DFT results

r2SCAN+rVV10 gives La2O2S(01-11) [P-3m1] grown on BiVO4(110) [C2/c], coincidence cell 2 a work of separation of 0.632 J/m², a shortest distance across of 2.11 Å and an interface dipole of -0.175 eV.